{"formula": "Sc6Ga2N", "sg": "Fm-3m", "case": "biaxially strained by -0.5% in the (001) plane", "xc": "PBEsol", "volume [Å³ per atom]": 18.1}
{"formula": "MnFe2O4", "sg": "R-3", "case": "(10-10)-oriented surface", "xc": "r²SCAN+U", "surface ionization energy [eV]": 5.56}
{"formula": "NaBaAlS3", "sg": "Pnma", "xc": "r2SCAN", "vibrational free energy (50 K) [meV/atom]": 37, "vibrational free energy (100 K) [meV/atom]": 33, "vibrational free energy (200 K) [meV/atom]": 15, "vibrational free energy (298 K) [meV/atom]": -14, "vibrational free energy (600 K) [meV/atom]": -142, "vibrational free energy (1000 K) [meV/atom]": -372}
{"formula": "Li10N3Br", "sg": "P-6m2", "xc": "r2SCAN", "volume [Å³ per atom]": 12.9}
{"formula": "Ca2CoVO6", "sg": "P2_1/m", "xc": "r2SCAN", "mean spins with what they induce (Co) [μB]": 3.71}
{"formula": "FrZnNiF6", "sg": "Imma", "xc": "r²SCAN+U", "largest spin moment within a sphere [μB]": 0.96, "best other order less best altermagnet [meV per magnetic atom]": -2.5}
{"formula": "AuAsTe4", "sg": "C2/m", "xc": "r²SCAN+rVV10", "width of hyperbolic range [eV]": 0.00, "mean interband ε2 from 800 to 2500 nm": 78}
{"formula": "Ba3Pt2Au4", "sg": "C2/m", "xc": "r2SCAN", "elastic constant (C44) [GPa]": 17.5, "elastic constant (C55) [GPa]": 24.7, "elastic constant (C66) [GPa]": 17.7, "elastic constant (C15) [GPa]": -10.7, "elastic constant (C25) [GPa]": -23.0, "elastic constant (C35) [GPa]": -11.6}
{"formula": "RuO4", "sg": "C2/c", "xc": "r²SCAN+rVV10", "mean Bader basin volume (Ru) [Å³]": 11.0, "mean Bader basin volume (O) [Å³]": 15.2}
{"formula": "NaCdAsO4", "sg": "Pnma", "xc": "r²SCAN shifted to the HSE06 gap", "refractive index at 589 nm (along a)": 1.76, "refractive index at 589 nm (along b)": 1.75, "refractive index at 589 nm (along c)": 1.77}
{"formula": "KZn4(BO3)3", "sg": "P2/c", "case": "temperature: 300 K", "xc": "r2SCAN", "median speed (heat carriers) [km/s]": 1.8}
{"formula": "MgCu2Ga", "sg": "Fm-3m", "xc": "PET-OMAD-S (machine-learned potential)", "bulk modulus [GPa]": 93}
{"formula": "CuRhSnS4", "sg": "Imma", "xc": "r2SCAN", "shear modulus [GPa]": 48.3, "Young's modulus [GPa]": 124, "Poisson ratio": 0.28, "density [g/cm³]": 5.25, "hydrostatic bulk modulus [GPa]": 95.9, "universal anisotropy index": 0.15}
{"formula": "NaNO3", "sg": "R32", "xc": "SevenNet-0 (machine-learned potential)", "lowest optical phonon at the zone centre (negative if imaginary) [cm⁻¹]": 56.88}
{"formula": "SnTe2", "sg": "Ibam", "xc": "r²SCAN+rVV10 shifted to the HSE06 gap", "computed onset above band gap [eV]": 0.94, "onset of direct absorption at 10 per μm [eV]": 1.92, "direct absorption at 589 nm [per μm]": 19, "efficiency of an ideal solar cell 0.5 μm thick by direct absorption [%]": 8.5}
{"formula": "La2Co3Ge", "sg": "R-3m", "xc": "PET-OMat-S (machine-learned potential)", "formation energy [eV per atom]": -0.25}
{"formula": "Ga4CO4", "sg": "I-4", "case": "uniaxial [110] strain of +1.5%, laterally clamped", "xc": "r2SCAN", "remark": "without LO-TO splitting", "highest zone-center phonon [cm⁻¹]": 765}
{"formula": "Ca2HfS4", "sg": "Cmmm", "case": "temperature: 300 K", "xc": "r2SCAN", "frequency below which heat is carried (50%) [cm-1]": 63, "frequency below which heat is carried (90%) [cm-1]": 176}
{"formula": "RhSi4As4", "sg": "P1", "xc": "r2SCAN", "band centre from the Fermi level (filled shells, As 4p) [eV]": -4.95}
{"formula": "TiNbSi4", "sg": "C2/m", "xc": "r2SCAN", "shortest distance from Ti to its first shell of neighbours [Å]": 2.587, "longest distance from Ti to its first shell of neighbours [Å]": 2.844}
{"formula": "Mn3Co4Ge", "sg": "I4/mmm", "xc": "r2SCAN", "shear modulus [GPa]": 116, "Young's modulus [GPa]": 293, "Poisson ratio": 0.26, "density [g/cm³]": 8.55, "hydrostatic bulk modulus [GPa]": 206, "universal anisotropy index": 0.61}
{"formula": "silicon lanthanum aluminum oxynitride glass (La/(Si+La+Al) = 0.18, Al/(Si+La+Al) = 0.06, N/(N+O) = 0.59)", "xc": "r²SCAN+rVV10", "remark": "a learned potential made the glass", "harmonic heat capacity (100 K) [J/(g K)]": 0.178, "harmonic heat capacity (150 K) [J/(g K)]": 0.289, "harmonic heat capacity (200 K) [J/(g K)]": 0.386, "harmonic heat capacity (250 K) [J/(g K)]": 0.468, "harmonic heat capacity (300 K) [J/(g K)]": 0.537, "harmonic heat capacity (400 K) [J/(g K)]": 0.638}
{"formula": "Mg2NiO4", "sg": "Imma", "case": "at 600 K", "xc": "r²SCAN+U", "lattice thermal conductivity within one 100 nm grain (a) [W/(m K)]": 12, "lattice thermal conductivity within one 100 nm grain (b) [W/(m K)]": 8.5, "lattice thermal conductivity within one 100 nm grain (c) [W/(m K)]": 8.0}
{"formula": "NiTi2O2(PO4)2", "sg": "P21/c", "xc": "r²SCAN+U", "site moments (Ni) [μB]": 1.71}